DFT results

1. LiMnSbO4 (space group P4322): PBE+U unit-cell volume 340.8 Å³, number of formula units Z 4
2. AlInCd2Sb2Te2 (space group #5): r2SCAN+rVV10 volume of the unit cell 531.8 Å³, number of formula units Z 2
3. AlZnNi3Ca (space group #10): BLYP unit cell volume 93.46 Å³, number of atoms in the cell 6
4. Ru4GeSi (space group #123): r²SCAN volume of the conventional unit cell 90.32 Å³, number of formula units Z 1, volume per atom 15.05 Å³
5. Cu2SrO2 (space group #141): WC unit cell volume 287.2 Å³, number of atoms in the cell 20
6. Ga2InPAs2 (space group #8): PET-OMAD-S (machine-learned potential) unit-cell volume 282.2 Å³, number of atoms in the cell 12
7. La2LuTaO7 (space group Cmmm): SevenNet-0+D3(BJ) (machine-learned potential) volume of the conventional unit cell (22 atoms) 317.4 Å³
8. Al2In4N4SbP (space group Cm): GGA-PBEsol unit cell volume 420.1 Å³, number of formula units Z 2